DFT results

[r2SCAN+rVV10] tetragonal ZnGa₂S₄ (100) covered by ferroelectric orthorhombic HfO₂ (100): interfacial work of separation = 1.26 J/m², shortest distance across the interface = 1.79 Å, interfacial dipole energy = -0.781 eV
[r2SCAN+rVV10] hexagonal MoS₂ (0001) covered by cubic LaN (100): interfacial work of separation = 0.684 J/m², shortest distance across the interface = 3.22 Å, interfacial dipole energy = -1.58 eV
[r2SCAN+rVV10] hexagonal SrCuAs (0001) covered by β-Lu₂Si₂O₇ (010): interfacial work of separation = 1.46 J/m², shortest distance across the interface = 2.37 Å, interfacial dipole energy = -0.41 eV
[r2SCAN+rVV10] hexagonal WC (112̄0) covered by rhombohedral Ni₃C (011̄2): interfacial work of separation = 4.57 J/m², shortest distance across the interface = 1.83 Å, CPD = -0.244 eV
[r2SCAN+rVV10] P21/c LaVO4(011) on C2/c MgGeO3(110): interfacial work of separation = 0.94 J/m², shortest distance across the interface = 2.00 Å, interfacial dipole energy = -0.29 eV
[r2SCAN+rVV10] cubic GaSb (110) covered by cubic LaAlO₃ (110): interfacial work of separation = 0.565 J/m², shortest distance across the interface = 1.93 Å, interfacial dipole energy = -0.822 eV
[r2SCAN+rVV10] rhombohedral KNdTe₂ (101̄1) covered by cubic VN (100) (remark: this method failed a lab check: work of separation): interfacial work of separation = 0.382 J/m²
[r2SCAN+rVV10] bilayer HfNCl: work of adhesion = 0.248 J/m², shear stiffness per unit area = 11.3 GPa/nm, interlayer gap between outermost atomic planes = 3.024 Å
[r2SCAN+rVV10] LaAgP₂Se₆ in bilayer form (remark: this method failed a lab check: work of separation): work of adhesion = 0.264 J/m²
[r2SCAN+rVV10] rhombohedral KLuS₂ (0001) covered by fluorite CaF₂ (111): interfacial work of separation = 0.265 J/m², shortest distance across the interface = 2.84 Å, interfacial dipole energy = 0.627 eV
[r2SCAN+rVV10] cubic BaSnO₃ (100) covered by cubic LaN (100): interfacial work of separation = 1.62 J/m², shortest distance across the interface = 2.32 Å, interfacial dipole energy = -1.54 eV
[r2SCAN+rVV10] Fd-3m HfW2(111) on Fm-3m NdSb(100): interfacial work of separation = 2.56 J/m², shortest distance across the interface = 2.70 Å, CPD = 1.18 eV
[r2SCAN+rVV10] cubic K₂Pt (110) covered by PbFCl-type CaHBr (001), fit 2: interfacial work of separation = 0.236 J/m², shortest distance across the interface = 3.22 Å, interfacial dipole energy = 0.247 eV
[r2SCAN+rVV10] monoclinic Ta₂O₅ (100) covered by rhombohedral Sr₃P₂O₈ (0001): interfacial work of separation = 0.86 J/m², shortest distance across the interface = 2.09 Å, interfacial dipole energy = -2.48 eV
[r2SCAN+rVV10] hexagonal InGaO₃ (112̄0) covered by cubic ScF₃ (110): interfacial work of separation = 1.22 J/m², shortest distance across the interface = 1.85 Å, interfacial dipole energy = 3.03 eV
[r2SCAN+rVV10] P63/mmc Zr(0001) on I4/mcm Zr2Ni(101): interfacial work of separation = 3.32 J/m², shortest distance across the interface = 2.60 Å, CPD = 0.804 eV
[r2SCAN+rVV10] cubic SrTiO₃ (100) covered by orthorhombic Sb₂Se₃ (100): interfacial work of separation = 0.392 J/m², shortest distance across the interface = 2.68 Å, interfacial dipole energy = -0.279 eV
[r2SCAN+rVV10] cubic ScAuSn (110) covered by α-MoGe₂ (001) (remark: this method failed a lab check: work of separation): interfacial work of separation = 2.63 J/m²
[r2SCAN+rVV10] Pn-3m SiC2N4(100) on Fm-3m CaO(100): interfacial work of separation = 1.41 J/m², shortest distance across the interface = 1.66 Å, interfacial dipole energy = 4.06 eV
[r2SCAN+rVV10] I4/mmm Sr3Ti2O7(001) on P63/mmc Al5C3N(0001): interfacial work of separation = 1.17 J/m², shortest distance across the interface = 1.91 Å, interfacial dipole energy = -2.34 eV
[r2SCAN+rVV10] Cc Cu2SiS3(010) on Cmc21 K2Se3(100): interfacial work of separation = 0.76 J/m², shortest distance across the interface = 2.33 Å, interfacial dipole energy = 1.10 eV
[r2SCAN+rVV10] rhombohedral SrSn₂As₂ (0001) covered by tetragonal TaO₂ (110): interfacial work of separation = 0.53 J/m², shortest distance across the interface = 2.59 Å, CPD = 0.15 eV
[r2SCAN+rVV10] orthorhombic CaSO₄ (010) covered by bcc W (100) (remark: this method failed a lab check: work of separation): interfacial work of separation = 0.907 J/m²
[r2SCAN+rVV10] rhombohedral MoS₂ (0001) covered by tetragonal SrHCl (001): interfacial work of separation = 0.24 J/m², shortest distance across the interface = 3.44 Å, interfacial dipole energy = -0.07 eV